Calculated properties

Sr2SnO4 (Cmce) / DFT-r2SCAN / electron Frohlich coupling: 2.23 / electron polaron binding: 123 meV / electron polaron mass: 0.62 m_e / hole Frohlich coupling: 6.20 / mean longitudinal polar phonon: 53 meV
CaB8O11(OH)4 (P2_1) / r2SCAN shifted to the HSE06 gap / refractive index at 589 nm (along b): 1.49 / refractive index at 589 nm (perpendicular to the bc plane): 1.51 / refractive index at 589 nm (along c): 1.57